Computed values

* calomel (dimercury dichloride): rev-vdW-DF2 unit cell volume 220.5 Å³, number of atoms in the cell 8
* CuNiRu [No. 44]: r²SCAN unit-cell volume (6 atoms) 71.73 Å³
* LiCuBr2 [P4/mmm]: SevenNet-l3i5 (machine-learned potential) unit cell volume (Z = 1) 79.65 Å³
* AuFeSi2 [No. 4]: r²SCAN cell volume 1112 Å³, number of atoms in the cell 80